First-principles data

## cubic AlCuRh2 [Fm-3m]
r2SCAN+SOC results
DOS within ~0.2 eV of EF: 0.895 states/eV per atom

## reedmergnerite (BNaO8Si3)
PBE0 results
B0: 73 GPa
measured: bulk modulus = 69 GPa (reedmergnerite, single crystal, high-pressure X-ray diffraction)

## tetragonal B2CaS4 [I4/m]
r²SCAN results
calculated electronic band gap: 3.2 eV

## rhombohedral Cl6H6O2Te [R-3]
r²SCAN results
B0: 9 GPa

## C5H3BrO2 [P21/c]
r2SCAN+rVV10 results
E_above_hull: 326 meV/atom
cohesive energy Ec: 5.03 eV/atom
mass density: 2.24 g/cm^3

## Ga2PAs [Cm]
HISS results
calculated direct gap Eg,dir: 2.401 eV
measured: GaP0.5As0.5 (alloy, F-43m): smallest direct gap = 2.04 eV (polycrystal, 1e+17 carriers per cm³, 300 K, electroreflectance)

## a-(TiO2)0.87(SiO2)0.093(Nb2O5)0.036
r2SCAN+rVV10 results
remark: a learned potential made the glass
ρ: 3.91 g/cm^3

## Cr3N [P6322]
HSE results
lowest optical phonon frequency at Γ (imaginary shown as negative): -123.9 cm⁻¹

## tetragonal BFeLa [P4/nmm]
r2SCAN+rVV10 results
average La Bader charge: 0.98 e
average Fe Bader charge: 0.19 e
average B Bader charge: -1.17 e

## monoclinic CaF8Sb2(001) [C2/m], outermost layer Sb, subsurface F
r2SCAN+rVV10 results
perpendicular relaxation of the outermost antimony atoms away from the slab's central plane: -0.06 Å

## cubic GeHfNi [F-43m]
r²SCAN results
square of the largest thickness-shear coupling factor k: 1.5 %
largest thin-film piezoelectric coefficient e31,f: 0.56 C m⁻²
maximum piezoelectric energy-harvesting figure of merit (FOM): 1.6 GPa

## BaLaAgTe3 [Cmcm]
r2SCAN+rVV10 and r2SCAN results
average ħω_LO: 17 meV